Calculated properties

Pt16BiAs (space group C2/m) / r2SCAN meta-GGA / volume of the conventional unit cell (Z = 2): 570.2 Å³ / volume per atom: 15.84 Å³
Na5WSbSe8 (space group C2) / r2SCAN meta-GGA / volume of the unit cell: 1721 Å³ / number of atoms in the cell: 60
LaY2In3 (space group P4/mmm) / PET-OMat-S (machine-learned potential) / unit cell volume (Z = 1): 168.2 Å³
AlSb (space group F-43m) / DFT-LDA / volume of the unit cell (8 atoms): 227.3 Å³